First-principles data

layered lithium cobalt oxide (R3̄m, rhombohedral); r²SCAN+U; cell volume V (hexagonal axes, Z = 3): 95.52 Å³; volume per atom: 7.960 Å³
perovskite praseodymium scandate; DFT (PBE); cell volume V (Z = 4): 267.6 Å³
NiCu (Cmmm, orthorhombic); EAM (force field); cell volume V: 47.70 Å³; number of formula units Z: 2
copper aluminum diselenide (Pmc2₁, orthorhombic); r²SCAN+rVV10; cell volume V (8 atoms): 170.9 Å³